Calculated properties

At the DFT-PBE level, hexagonal TaFe<sub>6</sub>Ge<sub>6</sub> [P6/mmm] shows a cell volume V (13 atoms) of 176.7 Å³.